Simulation summary

Compound, Space group, Theory, Result
Ag₄PdF₇, "P1, no. 1", r²SCAN, energy above hull 33 meV/atom; cohesive energy 3.08 eV/atom; density 6.48 g/cm³
CaMg₃₀VO₃₂, "P4/mmm, no. 123", r²SCAN+U, energy above hull 20 meV/atom; density 3.65 g/cm³
Li₆Mn₅O₁₀, "Cm, no. 8", r²SCAN+U, energy above hull 58 meV/atom; density 3.79 g/cm³
Mg₂Ga₂Te₂S₃, "P3̄m1, no. 164", r²SCAN+rVV10, energy above hull 22 meV/atom; cohesive energy 3.69 eV/atom; density 4.16 g/cm³; formation energy with spin-orbit coupling -1.028 eV/atom
Y2O2(CO3), Cmcm, r²SCAN, energy above hull 32 meV/atom; cohesive energy 6.82 eV/atom; density 4.62 g/cm³
C₁₂H₁₈Cl₂N₂O₂, "P1̄, no. 2", r²SCAN+rVV10, energy above hull 176 meV/atom; cohesive energy 4.53 eV/atom; density 1.43 g/cm³
SrAg₂SnSe₂S₂, "C2, no. 5", r²SCAN+rVV10, energy above hull 25 meV/atom; cohesive energy 3.75 eV/atom; density 5.36 g/cm³; formation energy with spin-orbit coupling -0.833 eV/atom
Y₄Mn₅ZrO₁₅, "P1, no. 1", r²SCAN+U, energy above hull 18 meV/atom; density 5.15 g/cm³